Computed values

According to r2SCAN+rVV10, tetragonal W2B(001) grown on hexagonal NiSb(10-11) has a separation work of 3.97 J/m2, a shortest film–substrate distance of 2.37 Å and a contact potential Vc of 0.609 eV.
At the r2SCAN level, orthorhombic sodium silver oxide Na3AgO2 (space group Ibam, No. 72) shows a Na RMS displacement per axis at 298 K of 0.108 Å, an Ag RMS displacement per axis at 298 K of 0.093 Å and an O RMS displacement per axis at 298 K of 0.098 Å.
According to r2SCAN, hexagonal NbMoCo6 intermetallic (space group P-6m2, No. 187) has a V/N of 11.4 Å^3/atom.
At the r2SCAN level, orthorhombic nickel boride NiB (space group Pnma, No. 62) shows a PDOS(EF) of nickel 3d orbitals per eV per atom of Ni of 0.48 and a PDOS(EF) of boron 2p orbitals per eV per atom of B of 0.21.